Computed values

Task: estimate the MACE-MPA-0 (machine-learned potential) result for tetragonal Hf5N4 (I4/m).
Answer: cell volume 232.7 Å³ and number of formula units Z 2

Q: What does r2SCAN+rVV10 give for Si2O3ClF (P3)?
A: The volume of the unit cell (Z = 1) is 129.5 Å³.